Simulation summary

compound	space group	functional	result
Pb$_2$Cs$_2$Te$_2$Se	C2/m, no. 12	r²SCAN+rVV10	EFG V$_{zz}$ (Cs) -8.18 ×10²¹ V/m²; asymmetry parameter of the electric field gradient at Cs 0.36; size of the Cs NMR quadrupolar coupling C$_Q$ 0.679 MHz; highest Cs NQR frequency 0.143 MHz; EFG V$_{zz}$ (Pb) 8.33 ×10²¹ V/m²; asymmetry parameter of the electric field gradient at Pb 0.60
BiIn$_2$CoLa	P4/mmm, no. 123	HSEsol	N(E) within ~0.4 eV of E$_F$ 0.467 states/eV per atom; G$_{VRH}$ 28.55 GPa; modulus of elasticity (Hill average) 75.91 GPa; elastic stiffness constant C$_{11}$ 149.3 GPa; elastic stiffness constant C$_{12}$ 41.06 GPa; elastic stiffness constant C$_{13}$ 40.19 GPa